DFT results

PBE+D3(BJ) gives β-InSe [P63/mmc] a volume of the unit cell of 235.9 Å³ and a number of formula units Z of 4.
PET-MAD-S 1.6 (machine-learned potential) gives c-ZrO<sub>2</sub> a volume of the unit cell (Z = 4) of 131.3 Å³.
r2SCAN+rVV10 gives TbTiVN<sub>4</sub> [Pna2<sub>1</sub>] a volume of the unit cell (28 atoms) of 363.2 Å³.
TM gives rock-salt PbPo a volume of the unit cell of 286.4 Å³, a number of atoms in the cell of 8 and a volume per atom of 35.80 Å³.